| Crystal | Symmetry | Functional | Result |
|---|---|---|---|
| Gd1 N3 Zn3 | P6_3/mmc, no. 194 | r2SCAN meta-GGA | electron density of states mass 0.16 m_e; effective density of conduction states at 300 K 1.7e+18 per cm³; distance to the next conduction band of its spin 0.65 eV; hole mass 0.88 m_e; hole density of states mass 1.6 m_e; effective density of valence states at 300 K 4.8e+19 per cm³ |
| Ag1 La4 Ru2 | P1, no. 1 | r2SCAN meta-GGA | volume 28.1 Å³/atom |